Computed values

Q: What does PBEsol+DMFT give for RuWO5 (C2/c, No. 15)?
A: The Sommerfeld coefficient γ is 1.337 mJ/(mol K²).